rhombohedral FeBO$_3$ (10$\bar{1}$4) covered by bcc Na (110) was studied in r²SCAN+rVV10 (remark: this method failed a lab check: work of separation), where its separation work equals 1.53 J m⁻².
cubic LiCl (100) covered by hexagonal Co (10$\bar{1}$0) was studied in r²SCAN+rVV10 (remark: this method failed a lab check: work of separation), where its separation work equals 0.442 J m⁻².
Within r²SCAN+rVV10, P63/mmc Cd(0001) on I41/amd BaCu2O2(100) (remark: this method failed a lab check: work of separation) is found to have a separation work of 0.915 J m⁻².
monoclinic ZrSe$_3$ (001) covered by cubic HfN (100) was studied in r²SCAN+rVV10 (remark: this method failed a lab check: work of separation), where its separation work equals 1.75 J m⁻².
Within r²SCAN+rVV10, tetragonal Ga$_2$AsP (100) [zincblende (110)] covered by tetragonal Si$_3$Ge (112) [diamond structure (110)], coincidence cell 2 is found to have a separation work of 2.61 J m⁻², a minimum distance across the interface of 2.29 angstrom and an interface dipole energy of 0.13 eV.
hexagonal SrCuAs (10$\bar{1}$2) covered by Td-TaIrTe$_4$ (001) was studied in r²SCAN+rVV10 (remark: this method failed a lab check: work of separation), where its separation work equals 0.688 J m⁻².
Within r²SCAN+rVV10, P21/c HfO2(111) on Pnma YCuS2(100) is found to have a separation work of 1.05 J m⁻², a minimum interfacial distance of 2.25 angstrom and an interface dipole potential of -0.703 eV.
P-4m2 Ga2AsP(100) [zincblende (110)] on Pnma SrZrO3(010) was studied in r²SCAN+rVV10, where its separation work equals 1.00 J m⁻², its minimum interfacial distance equals 1.97 angstrom and its interface dipole potential equals 2.13 eV.
cubic SrTiO$_3$ (100) covered by fcc Cu (100) was studied in r²SCAN+rVV10 (remark: this method failed a lab check: work of separation), where its separation work equals 1.35 J m⁻².
Within r²SCAN+rVV10, rhombohedral LaAlO$_3$ (11$\bar{2}$0) covered by rhombohedral Ba$_3$W$_2$O$_9$ (11$\bar{2}$3) is found to have a separation work of 1.25 J m⁻², a minimum interfacial distance of 1.85 angstrom and an interface dipole potential of -0.84 eV.
an Au (111) coating on Al-terminated LiAlO$_2$ (101) (γ-LiAlO2 structure) was studied in r²SCAN+rVV10 (remark: this method failed a lab check: a work of adhesion's change between two substrates), where its ideal work of separation (W$_{sep}$) equals 0.910 J m⁻², its adhesion work (no more than twice the surface energy of the metal) equals 0.911 J m⁻² and its contact angle equals 105 deg.
hexagonal Cr$_2$AlC (10$\bar{1}$0) covered by tetragonal Sn (100) was studied in r²SCAN+rVV10, where its separation work equals 1.56 J m⁻², its minimum interfacial distance equals 2.66 angstrom and its contact potential difference equals -0.36 eV.